r2SCAN meta-GGA run on silver chromium titanium sulfide Ag₂Cr₂TiS₆ (P-31m) finished: principal EFG component V_zz at the Ti site = -0.022 ×10²¹ V/m², magnitude of the Ti quadrupole coupling constant = 0.133 MHz, Ti NQR frequency ν_NQR (highest line) = 0.029 MHz, principal EFG component V_zz at the S site = -2.66 ×10²¹ V/m², (V_xx − V_yy)/V_zz at the S site = 0.91
HSE06 + spin-orbit coupling run on strontium gallium aluminum telluride SrGaAlTe₄ (P4/nbm) finished: intrinsic conductivity normalised by the relaxation time τ at 900 K = 0.0013 ×10¹⁸ per Ω m s
r2SCAN meta-GGA run on RbBa(BF₄)F₂ (P1) finished: conduction-band density-of-states effective mass = 0.61 mₑ, N_c at 300 K = 1.2e+19 cm⁻³, E_CB2 − E_CB1 = 1.58 eV, effective hole mass = 8.1 mₑ, density-of-states mass m_d* for holes = 10 mₑ, valence band effective density of states N_v at 300 K = 8.2e+20 cm⁻³
DD-r²SCANH with spin-orbit coupling run on Tl3PS4 (Pnma), on the r2SCAN+rVV10 structure finished: computed E_g (direct) = 2.83 eV [experiment: band gap = 2.2 eV (from P K emission and absorption edges, error 0.3 eV, X-ray emission and absorption)]
r2SCAN meta-GGA run on silver palladium fluoride Ag₂PdF₅ (C2/c) finished: constant-volume specific heat (Cv, 298 K) = 0.427 J/(g K)
r²SCAN+rVV10 with HSE06 band edges run on In4As3P (Pmm2), interstitial As, in the growth that favours it most (remark: further charges may be stable) finished: formation energy at the VBM for charge state +3 = 2.34 eV, formation energy at the VBM for charge state +2 = 2.46 eV, formation energy at the VBM for charge state +1 = 2.43 eV, formation energy at the VBM for charge state -1 = 3.98 eV
BEEF-vdW run on La-Cu-Zn compound LaCu₂Zn₂ (I4/mmm), +2% biaxial strain in the (110) plane finished: mean density of states in a window of roughly ±0.2 eV centred on E_F = 0.664 states/eV per atom, E_strain = 2.545 meV/atom, average in-plane stress (tensile positive) = 1.067 GPa
r2SCAN meta-GGA run on Sr12Au6In (Im-3) finished: number of interstitial electrons per formula unit = 0.86
SevenNet-l3i5 (machine-learned potential) run on TiPdZnAl (F-43m) finished: heat of formation = -0.5 eV atom⁻¹
r²SCAN+U run on GeWF₆ (R-3) finished: computed E_g (direct) = 2.22 eV, computed E_g (with SOC) = 2.17 eV
r2SCAN meta-GGA run on Co-Ni-Cu compound Co₅NiCu (I4mm) finished: mean density of states in a window of roughly ±0.2 eV centred on E_F = 0.762 states/eV per atom, spin polarisation of the electronic states near the Fermi level = -67.76 %, max. atomic spin moment m_s = 1.902 Bohr magnetons
r²SCAN+rVV10 run on ordered Sn₀.₅Ge₀.₅Te (R-3m), (10-11)-oriented surface, terminated by half a plane of Sn, with Te beneath finished: surface energy γ = 0.4 J/m²
r2SCAN meta-GGA run on Pd3Au2 (P21/m) finished: worst-axis ρ_0λ = 15.8 ×10⁻¹⁶ Ω m², degree of transport spin polarisation = 28 %
r2SCAN meta-GGA run on Sc₃Te₂S₂ (C2/m) finished: bulk modulus B = 60 GPa
r²SCAN+U run on uranium niobium oxide UNb₂O₆ (C2/m) finished: E_hull = 43 meV/atom, calculated density = 7.24 g/cm^3
r2SCAN meta-GGA run on CeRu2Si2 (I4/mmm) finished: worst-axis ρ_0λ = 25.0 ×10⁻¹⁶ Ω m², degree of transport spin polarisation = -44 %
r²SCAN+U run on RbNiRhF6 (P312) finished: electron effective mass in the ab plane = 17 mₑ, electron mass parallel to the c-axis = 25 mₑ
r2SCAN meta-GGA run on Ag2P2O7 (C2/m) finished: largest magnetic moment from the spin density integrated over an atomic sphere = 0.44 Bohr magnetons
r2SCAN meta-GGA run on Mg-Ta-Ir compound MgTa₅Ir₆ (Immm) finished: mean net atomic charge of Mg from Bader analysis = 1.62 e, mean net atomic charge of Ta from Bader analysis = 1.38 e, mean net atomic charge of Ir from Bader analysis = -1.42 e
r2SCAN meta-GGA run on AlSbO₄ (Pnc2) finished: electron effective mass along the a axis = 0.32 mₑ, electron mass parallel to the c-axis = 0.35 mₑ, m_e* along b = 0.36 mₑ
r²SCAN + spin-orbit coupling run on Ca-Ir-In compound CaIrIn₄ (Pmma) (remark: The undoped crystal's own electrons and holes change the coefficient by 10 μV/K or more up to 10²¹ per cm³ at 300 K, up to 10²¹ at 600 K and up to 10²¹ at 900 K, and the second set's often at heavier doping and lower temperature too. Those values, of which some even have their sign reversed, hang on the overlap, and on giving electrons and holes the same relaxation time. HSE06 gives these bands no gap) finished: Seebeck coefficient along c at zero doping and T = 300 K = -1 uV/K, Seebeck coefficient along c at zero doping and T = 600 K = -1 uV/K, Seebeck coefficient along c at zero doping and T = 900 K = -2 uV/K
r²SCAN+rVV10 run on C14H16Cl2PtS2 (P-1) finished: E_coh with spin-orbit coupling = 4.67 eV atom⁻¹
HSEsol run on La-Ir-Zn compound LaIrZn (P-6m2) finished: elastic stiffness constant C44 = 28.15 GPa
r²SCAN+rVV10 run on C₁₄H₁₉N (P-1) finished: E_hull = 105 meV/atom, cohesive energy (E_coh) = 4.71 eV atom⁻¹, calculated density = 1.28 g/cm^3